calcium metatantalate in No. 225 by r2SCAN => V<sub>zz</sub> at the Ca nucleus 0.00 ×10²¹ V/m², V<sub>zz</sub> at the Ta nucleus 0.00 ×10²¹ V/m², V<sub>zz</sub> at the O nucleus -3.43 ×10²¹ V/m², η of the EFG at O 0.33, size of the O NMR quadrupolar coupling C<sub>Q</sub> 2.12 MHz, highest nuclear quadrupole resonance frequency of oxygen 0.624 MHz
La<sub>3</sub>GaO in No. 123 by r2SCAN => interband imaginary permittivity ε″ at 0.5 eV 69, interband imaginary permittivity ε″ at 0.75 eV 46, interband imaginary permittivity ε″ at 1 eV 34, interband imaginary permittivity ε″ at 1.25 eV 26, interband imaginary permittivity ε″ at 1.5 eV 22, interband imaginary permittivity ε″ at 2 eV 18
BaCa<sub>2</sub>Ti<sub>2</sub>O<sub>7</sub> in No. 139, (001) slab by r2SCAN => surface energy σ 0.94 J m-2
LiAgB<sub>2</sub>S<sub>4</sub> in No. 82, under +2.25% shear between [110] and [001] by PBEsol (remark: doubtful) => harmonic average of the effective mass of holes over crystal directions 0.990 m_e